Computed values

Crystal & Space group & Functional & Unit cell volume (Z = 4) [Å³] \\
\hline
YO2 & I41/amd & r2SCAN meta-GGA & 211.3 \\